Simulation summary

FePd12Al3 (P4/mmm)
functional: r2SCAN
unit cell volume: 231.7 Å³
number of formula units Z: 1

TiNiAl4 (Amm2)
functional: SevenNet-l3i5 (machine-learned potential)
unit cell volume (Z = 2): 177.6 Å³

Ba2VN3 (Cmcm)
functional: r2SCAN
unit cell volume (24 atoms): 457.4 Å³
volume per atom: 19.06 Å³

TiRhP (F-43m)
functional: TPSS
unit cell volume (Z = 4): 188.4 Å³

Hf6RuBe22 (Fm-3m)
functional: r2SCAN
unit cell volume (116 atoms): 1270 Å³

In2SbAs (P4/mmm)
functional: SCAN+rVV10
unit cell volume: 101.2 Å³
number of formula units Z: 1
volume per atom: 25.29 Å³

beta-tin elemental silicon (I41/amd)
functional: PBE+D3(BJ)
unit cell volume: 58.52 Å³
number of atoms in the cell: 4
volume per atom: 14.63 Å³

Cd2SeTe (P-4m2)
functional: PBE+D3
unit cell volume: 125.2 Å³
number of formula units Z: 1

La2ScGa2 (Immm)
functional: HSE06
unit cell volume (10 atoms): 272.8 Å³

Sc2Ge2SeS4 (P3m1)
functional: LDA
unit cell volume (9 atoms): 178.6 Å³

MnCo2 (P-3m1)
functional: PBEsol
unit cell volume (Z = 1): 29.94 Å³

Sr2Mg3O5 (Immm)
functional: SevenNet-l3i5+D3(BJ) (machine-learned potential)
unit cell volume: 259.1 Å³
number of formula units Z: 2

Sc4CN3 (Pm-3m)
functional: TPSS
unit cell volume: 94.47 Å³
number of formula units Z: 1

zinc-blende InP (F-43m)
functional: PBE
unit cell volume: 211.6 Å³
number of atoms in the cell: 8

PtPd3Ge4 (Pm)
functional: r2SCAN
unit cell volume: 129.8 Å³
number of atoms in the cell: 8
volume per atom: 16.23 Å³

RhAl (rhodium aluminide) (R-3m)
functional: MACE-MPA-0 (machine-learned potential)
unit cell volume (hexagonal axes, 6 atoms): 81.08 Å³

ZrNbCSi (R3m)
functional: PBEsol
unit cell volume (hexagonal axes, 12 atoms): 176.9 Å³

Zr2PtIr3Si4 (P-4m2)
functional: PET-OMat-S (machine-learned potential)
unit cell volume: 160.4 Å³
number of formula units Z: 1

C11b niobium disilicide
functional: optB88-vdW
unit cell volume: 91.22 Å³
number of atoms in the cell: 6

Rb5CdF8 (I-4)
functional: r2SCAN
unit cell volume: 509.3 Å³
number of atoms in the cell: 28

BaSr4N2S2 (C2/m)
functional: r²SCAN+D3(BJ)
unit cell volume: 462.9 Å³
number of atoms in the cell: 18

Y3Ni3Sb2Te (Imm2)
functional: PBE
unit cell volume (Z = 2): 386.6 Å³

tetragonal tungstic oxide (P4/ncc)
functional: PET-OMAD-S (machine-learned potential)
unit cell volume: 218.6 Å³
number of atoms in the cell: 16

Sr6(O2)7 (P21/c)
functional: r2SCAN
unit cell volume: 1207 Å³
number of atoms in the cell: 80